Simulation summary

compound & space group & method & remark & result \\
\hline
silver tetrachloropalladate (Ag$_2$PdCl$_4$) & Cmce, no. 64 & DFT (r2SCAN) & has imaginary modes; without LO-TO splitting & top zone-centre optical mode 319 cm⁻¹ \\
Cu$_4$NiPd$_7$ & P-1, no. 2 & DFT (r2SCAN) & - & plasma frequency 4.03 eV; rms band velocity at the Fermi level 3.96 ×10⁵ m/s; electrical resistivity times electron MFP 15.3 ×10⁻¹⁶ Ω m²; smallest intraband plasma frequency 3.48 eV; highest plasma frequency ω$_p$ in any direction 4.63 eV; ρλ along the most favorable axis 12.2 ×10⁻¹⁶ Ω m² \\